Computed values

When InSn (space group Cmme) is calculated with PET-MAD-S 1.6 (machine-learned potential), the cell volume (Z = 4) is 213.3 Å³.

We ran LDA on ZnCN<sub>2</sub> (space group R-3m) and found that its volume of the conventional unit cell (hexagonal axes) is 121.6 Å³, its number of formula units Z is 3 and its volume per atom is 10.13 Å³.

We ran PBEsol on Pt8Ag3PdGe4 (space group Cm) and found that its cell volume (Z = 2) is 492.5 Å³ and its volume per atom is 15.39 Å³.

We ran r2SCAN on LiOsWO<sub>6</sub> (space group P312) and found that its unit cell volume is 91.98 Å³, its number of atoms in the cell is 9 and its volume per atom is 10.22 Å³.

When KBH<sub>4</sub> (space group P4<sub>2</sub>/nmc) is calculated with PET-MAD (a learned potential that was trained on r2SCAN), at its own relaxed structure and not DFT's, the unit-cell volume (Z = 2) is 142.2 Å³.

When RaSr<sub>2</sub>Ca (space group R-3m) is calculated with PBEsol, the volume of the unit cell (hexagonal axes, Z = 3) is 623.9 Å³.

We ran PBEsol on PtAuGa<sub>2</sub> (space group Pmc2<sub>1</sub>) and found that its cell volume V is 131.8 Å³ and its number of formula units Z is 2.

We ran r2SCAN on Ba<sub>5</sub>Mg (space group P4/mmm) and found that its conventional cell volume (Z = 1) is 353.9 Å³ and its volume per atom is 58.99 Å³.

We ran PBEsol on Ga<sub>2</sub>AlAs<sub>2</sub>Sb (space group I-4m2) and found that its cell volume is 295.9 Å³, its number of formula units Z is 2 and its volume per atom is 24.66 Å³.

We ran vdW-DF2 on AlO (space group Imm2) and found that its unit cell volume (Z = 4) is 124.5 Å³.

When Zr3Pt2S7Se3 (space group P3m1) is calculated with PET-OMAD-S+D3(BJ) (machine-learned potential), the conventional cell volume is 290.8 Å³, the number of atoms in the cell is 15 and the volume per atom is 19.39 Å³.

When Sr<sub>2</sub>IrSn<sub>6</sub> (space group Amm2) is calculated with r2SCAN, the unit cell volume is 519.8 Å³ and the number of formula units Z is 2.

When Eu<sub>3</sub>Ga<sub>2</sub> (space group C2/c) is calculated with r2SCAN, the conventional cell volume is 569.4 Å³, the number of atoms in the cell is 20 and the volume per atom is 28.47 Å³.

When Sc<sub>3</sub>V<sub>2</sub>Si<sub>3</sub> (space group P6<sub>3</sub>/mcm) is calculated with r2SCAN, the volume of the unit cell (Z = 2) is 266.2 Å³.

When Pd5RhTe4 (space group C2) is calculated with PBEsol, the volume of the unit cell is 410.4 Å³ and the number of formula units Z is 2.

We ran r2SCAN+rVV10 on Ge<sub>2</sub>SSe<sub>2</sub>Te (space group P3m1) and found that its unit cell volume is 140.5 Å³ and its number of atoms in the cell is 6.